Computed values

formula & space group & functional & E$_{hull}$ [meV per atom] & atomisation energy per atom [eV per atom] & DOS at the Fermi level [per eV per atom] & γ$_{band}$ [mJ/(mol K²)] & density [g/cm^3] \\
\hline
Sc3Ni6In2 & Im-3m & DFT (r2SCAN) & 78 & 4.47 & 0.59 & 15.2 & 6.94 \\
LaYMgZn & P4mm & DFT (r2SCAN) & 24 & 3.04 & 0.93 & 8.80 & 4.88 \\